Computed values

r²SCAN run on Ga2 Ge1 Pt1 Sr1 (Imm2) finished: electric field gradient (EFG) Vzz at strontium nuclei = -0.55 ×10²¹ V/m², asymmetry parameter of the electric field gradient at Sr = 0.26, magnitude of the Sr quadrupole coupling constant = 4.07 MHz, highest Sr NQR frequency = 0.675 MHz, electric field gradient (EFG) Vzz at germanium nuclei = -2.81 ×10²¹ V/m², asymmetry parameter of the electric field gradient at Ge = 0.97
r²SCAN run on BaZr2O5 (C2/m), at 300 K finished: lattice contribution to the thermal conductivity = 1.8 W m-1 K-1, κL (isotopically pure) = 1.8 W m-1 K-1, polycrystalline lattice thermal conductivity (100 nm grain size) = 1.6 W m-1 K-1, lattice contribution to the thermal diffusivity = 0.84 mm²/s, CV/V = 2.18 MJ/(m³ K), specific-heat-weighted anharmonic phonon linewidth in percent of frequency = 4.9